DFT results

compound & symmetry & functional & states at the Fermi level per eV per atom of its element (La 5d) & states at the Fermi level per eV per atom of its element (La 4f) & states at the Fermi level per eV per atom of its element (N 2p) & states at the Fermi level per eV per atom of its element (Br 4p) \\
\hline
La3N2Br & P63/mmc & DFT-r2SCAN & 0.61 & 0.13 & 0.052 & 0.024 \\